[PET-MAD-S 1.6 (machine-learned potential)] TiMoN2 (space group Imm2, no. 44), -2.4% biaxial strain in the (001) plane, other dimensions held: elastic strain energy = 24.10 meV atom⁻¹, direction-averaged in-plane stress σ_ip (positive for tension) = -17.02 GPa
[SevenNet-0 (machine-learned potential)] ceria (CeO2), +2% biaxial strain in the (001) plane, other dimensions held: elastic strain energy = 13.47 meV atom⁻¹, direction-averaged in-plane stress σ_ip (positive for tension) = 7.702 GPa
[GFN1-xTB (tight binding)] cubic titanium carbide, +1.6% biaxial strain in the (110) plane, other dimensions held: elastic strain energy = 9.824 meV atom⁻¹, direction-averaged in-plane stress σ_ip (positive for tension) = 9.370 GPa
[PET-OMat-S (machine-learned potential)] CaF2 (space group Fm-3m), -1.5% biaxial strain in the (001) plane, other dimensions held: elastic strain energy = 3.967 meV atom⁻¹, direction-averaged in-plane stress σ_ip (positive for tension) = -3.114 GPa
[rev-vdW-DF2] SnGeSb4Te8 (space group C2/m, no. 12), +1% biaxial strain in the (100) plane: elastic strain energy = 1.306 meV atom⁻¹, direction-averaged in-plane stress σ_ip (positive for tension) = 0.661 GPa
[PET-MAD-S 1.6 (machine-learned potential)] YScGaN3 (space group P3m1, no. 156), -1.5% biaxial strain in the (0001) plane: elastic strain energy = 7.505 meV atom⁻¹, direction-averaged in-plane stress σ_ip (positive for tension) = -7.020 GPa
[PET-OMat-S (machine-learned potential)] α-zirconium, +1.2% uniaxial strain along [11-20]: elastic strain energy = 0.712 meV atom⁻¹, applied uniaxial stress (σ > 0 for tension) = 0.906 GPa
[PBE] ordered Cd0.5Hg0.5S (space group R3m, no. 160), +1.2% biaxial strain in the (0001) plane: elastic strain energy = 1.939 meV atom⁻¹, direction-averaged in-plane stress σ_ip (positive for tension) = 1.083 GPa
[rigid-ion Morse (force field)] rhombohedral barium titanate, +3% uniaxial strain along [0001], other dimensions held (remark: doubtful): elastic strain energy = 11.51 meV atom⁻¹, applied uniaxial stress (σ > 0 for tension) = 9.348 GPa
[PBEsol] rock-salt magnesium oxide, +2% biaxial strain in the (111) plane: elastic strain energy = 8.419 meV atom⁻¹, direction-averaged in-plane stress σ_ip (positive for tension) = 7.302 GPa
[PBEsol+D3] zinc-blende beryllium telluride, +1.6% biaxial strain in the (001) plane, other dimensions held: elastic strain energy = 4.545 meV atom⁻¹, direction-averaged in-plane stress σ_ip (positive for tension) = 2.102 GPa
[PET-OMAD-S (machine-learned potential)] CaAlSiH (space group P3m1, no. 156), -3% biaxial strain in the (0001) plane, other dimensions held: elastic strain energy = 19.60 meV atom⁻¹, direction-averaged in-plane stress σ_ip (positive for tension) = -6.673 GPa
[PET-OMat-S+D3(BJ) (machine-learned potential)] zinc-blende cadmium telluride (space group F-43m, no. 216), -1% uniaxial strain along [111]: elastic strain energy = 0.376 meV atom⁻¹, applied uniaxial stress (σ > 0 for tension) = -0.379 GPa
[WC] LiF (space group Fm-3m), -1% biaxial strain in the (111) plane: elastic strain energy = 0.751 meV atom⁻¹, direction-averaged in-plane stress σ_ip (positive for tension) = -1.766 GPa
[PET-OMAD-S (machine-learned potential)] quartz (silica) (space group P3121, no. 152), +1.2% biaxial strain in the (0001) plane: elastic strain energy = 0.960 meV atom⁻¹, direction-averaged in-plane stress σ_ip (positive for tension) = 0.970 GPa
[MEAM (force field)] Fe15Co (space group Pm-3m, no. 221), +1% uniaxial strain along [001]: elastic strain energy = 0.448 meV atom⁻¹, applied uniaxial stress (σ > 0 for tension) = 1.214 GPa
[Stillinger-Weber (force field)] CdZnSSe (space group Pmm2, no. 25), -1.6% uniaxial strain along [001]: elastic strain energy = 1.438 meV atom⁻¹, applied uniaxial stress (σ > 0 for tension) = -1.202 GPa
[PET-OMAD-S (machine-learned potential)] SnGeSi4 (space group I-4m2, no. 119), +1.5% biaxial strain in the (001) plane: elastic strain energy = 3.334 meV atom⁻¹, direction-averaged in-plane stress σ_ip (positive for tension) = 1.556 GPa
[r2SCAN] cubic Na3SbSe4 (space group I-43m), +1.5% biaxial strain in the (001) plane: elastic strain energy = 1.630 meV atom⁻¹, direction-averaged in-plane stress σ_ip (positive for tension) = 0.590 GPa
[PBEsol+D3(BJ)] zinc-blende InP (space group F-43m), +1.5% biaxial strain in the (111) plane: elastic strain energy = 4.855 meV atom⁻¹, direction-averaged in-plane stress σ_ip (positive for tension) = 2.121 GPa
[PET-MAD-S 1.6 (machine-learned potential)] InAlPAs (space group P3m1), +1.2% biaxial strain in the (0001) plane: elastic strain energy = 3.247 meV atom⁻¹, direction-averaged in-plane stress σ_ip (positive for tension) = 1.760 GPa
[PET-MAD-S 1.6 (machine-learned potential)] aluminum antimonide (space group F-43m, no. 216), -3% biaxial strain in the (110) plane: elastic strain energy = 17.70 meV atom⁻¹, direction-averaged in-plane stress σ_ip (positive for tension) = -3.305 GPa
[MACE-MPA-0 (machine-learned potential)] NaCd (space group Pmmn, no. 59), +2.4% uniaxial strain along [100] (remark: doubtful: it relaxed to a cell whose proportions differ from the given one's by over 8%): elastic strain energy = 0.173 meV atom⁻¹, applied uniaxial stress (σ > 0 for tension) = 0.079 GPa
[PET-OMAD-S (machine-learned potential)] delafossite copper gallium oxide, +2% biaxial strain in the (0001) plane, other dimensions held: elastic strain energy = 8.283 meV atom⁻¹, direction-averaged in-plane stress σ_ip (positive for tension) = 5.829 GPa